Calculated properties

compound & symmetry & functional & remark & magnetic moment [μB/formula unit] \\
\hline
AgCuSiTe4Zn & I-4 & DFT (r2SCAN) & - & 0.00 \\
K4NaNb3O10 & Cm & DFT (r2SCAN) & - & 0.00 \\
Mn2Se4Sn & Pnma & r2SCAN+rVV10 & - & 0.00 \\
Ba3Sr2As4 & Cmc21 & DFT (r2SCAN) & - & 0.00 \\
BrCl3CoCu & P1 & hybrid DFT (HSE06) & - & 4.00 \\
tetragonal cesium superoxide & - & PBE+D3 & - & 1.00 \\
Bi2LiMg2Rb & P4/nmm & HSEsol & - & 0.00 \\
Lu4CoGe8 & Pmm2 & DFT (r2SCAN) & - & 0.00 \\
antimony oxysulfide & P4/nmm & HSE06+D3 & - & 0.00 \\
Ni13Pd2 & P-1 & DFT-PBEsol & - & 9.06 \\
AgCMnSc2 & P4/mmm & SOGGA & not the ground state & 1.49 \\
MnPt7 & I4/mmm & DFT-PBEsol & another spin order may be lower & 4.60 \\
Al2SnTe & I-42d & HSE06+D3 & - & 0.00 \\
MgMnO2 & R-3m & DFT (r2SCAN) & - & 0.00 \\
AlCsRbS4Tl & C2/c & DFT (r2SCAN) & - & 0.00 \\
ThCr2Si2-type GdIr2Si2 & - & PBEsol+U & - & 0.00 \\